formula; space group; case; functional; result
Ba2MgB6O12; #148; holes in the valence band; HSE06 + spin-orbit coupling; "Seebeck coefficient at 900 K and a carrier concentration of 1e+18 cm⁻³ 795 μV K⁻¹; Seebeck coefficient at 900 K and a carrier concentration of 1e+19 cm⁻³ 597 μV K⁻¹; Seebeck coefficient at 900 K and a carrier concentration of 1e+20 cm⁻³ 398 μV K⁻¹; Seebeck coefficient at 900 K and a carrier concentration of 1e+21 cm⁻³ 198 μV K⁻¹"
BaCaGeO4; #11; electrons in the conduction band; r²SCAN + spin-orbit coupling; "Seebeck coefficient at 900 K and a carrier concentration of 1e+18 cm⁻³ -542 μV K⁻¹; Seebeck coefficient at 900 K and a carrier concentration of 1e+19 cm⁻³ -345 μV K⁻¹; Seebeck coefficient at 900 K and a carrier concentration of 1e+20 cm⁻³ -162 μV K⁻¹"